| compound | space group | case | theory | remark | result |
|---|---|---|---|---|---|
| Ag2SrSiSe4 | I222 | - | HSE06+SOC | - | undoped conductivity over relaxation time (a, 600 K) 0.00028 ×10¹⁸ per Ω m s; undoped conductivity over relaxation time (a, 900 K) 0.012 ×10¹⁸ per Ω m s; undoped conductivity over relaxation time (b, 600 K) 0.00018 ×10¹⁸ per Ω m s; undoped conductivity over relaxation time (b, 900 K) 0.0076 ×10¹⁸ per Ω m s; undoped conductivity over relaxation time (c, 600 K) 0.00011 ×10¹⁸ per Ω m s; undoped conductivity over relaxation time (c, 900 K) 0.0046 ×10¹⁸ per Ω m s |
| Sn2SrAs2 | R-3m | valence-band holes | HSE06+SOC | - | Seebeck coefficient at 300 K (doping 1e+18 per cm³) -72 μV/K; Seebeck coefficient at 300 K (doping 1e+19 per cm³) 134 μV/K; Seebeck coefficient at 300 K (doping 1e+20 per cm³) 74 μV/K |
| Sn3In3La2 | Pmmm | - | r²SCAN | - | electrons per atom (filled shells, La 5d) 2.4; band centre from the Fermi level (filled shells, La 5d) -2.48 eV; electrons per atom (filled shells, La 4f) 0.2; band centre from the Fermi level (filled shells, La 4f) -1.13 eV; electrons per atom (filled shells, In 5s) 1.2; band centre from the Fermi level (filled shells, In 5s) -5.08 eV |
| ZnGeN2 | P2_1/c | - | r²SCAN | - | isochoric specific heat at 298 K 0.428 J/(g K) |
| Pd2PtTe6 | C2/m | - | r2SCAN+rVV10 | - | states at Fermi level with spin-orbit coupling 0.42 per eV per atom |
| TiC(111)/4H-SiC(000-1) interface with W substituted for Ti | - | 3.05×10¹⁴ cm⁻² | HSE | an idealized interface; the same calculation in r2SCAN failed its lab check on Si and Ge | segregation energy (from the interior of TiC) 0.26 eV; shift of the electron barrier (doped less clean) 0.17 eV |
| VOI | Pmmn | - | r2SCAN+U+rVV10 | - | hole density of states mass 3.1 m_e; effective density of valence states at 300 K 1.4e+20 per cm³; distance to the next valence band of its spin 0.00 eV |
| monoclinic HfO2 | P21/c | Al on Hf's site next to Y on Hf's site | r²SCAN | - | metastable transition level above valence band (-1/-2) 0.64 eV |
| PdLa2Si2 | C2/m | - | r²SCAN | - | mean Bader charge (La) 1.47 e; mean Bader charge (Pd) -1.06 e; mean Bader charge (Si) -0.94 e |
| K2InCl4F | P4/mmm | - | r2SCAN+rVV10 | has imaginary modes; without LO-TO splitting | highest zone-center phonon 484 cm⁻¹ |
| YSc5N6 | C2/m | Cr on Sc's site, site 4h at 0 0.17 0.5, in the growth that favours it most | r2SCAN with HSE06 band edges | - | formation energy with Fermi level at valence band top (charge +1) 0.21 eV; formation energy with Fermi level at valence band top (charge 0) 0.35 eV |
| SnNaBr3 | Cmc2_1 | - | r2SCAN+rVV10 | - | electron effective mass 0.70 electron masses |
| Rb2MgPu2Se6 | C2/m | - | r2SCAN+rVV10 | - | effective density of valence states at 300 K 8.5e+19 per cm³; distance to the next valence band of its spin 0.20 eV; distance to the valence top of the other spin 0.48 eV |
| VPtO4 | C2/m | - | r2SCAN+U | - | formation energy -1.50 eV per atom |
| Lu0.25Bi0.75VO4 | I41/a | random alloy | r²SCAN | - | mixing energy 4.7 meV/atom; interaction parameter 0.150 eV per shared site; density 7.07 g/cm³; volume above Vegard's law 0.1 % |
| Al3P2As | P3m1 | - | r²SCAN | - | lowest optical phonon at the zone centre (negative if imaginary) 84.06 cm⁻¹; mean lattice thermal conductivity at 300 K 59.87 W/(m K); lattice thermal conductivity across the c axis at 300 K 68.65 W/(m K); lattice thermal conductivity along the c axis at 300 K 42.33 W/(m K); mean lattice thermal conductivity at 300 K with a single isotope of each element 59.87 W/(m K) |